First-principles data

Crystal & Symmetry & System & Theory & Ru isomer shift relative to Ru metal [mm/s] & Ru Mössbauer quadrupole coupling constant e²qQ [mm/s] & EFG Vzz (Ru) [×10²¹ V/m²] & Asymmetry parameter of the electric field gradient at Ru \\
\hline
Ti3RuCu2 & P4/mmm & 99Ru Mössbauer spectrum & r2SCAN meta-GGA & 0.08 & -0.04 & -0.58 & 0.00 \\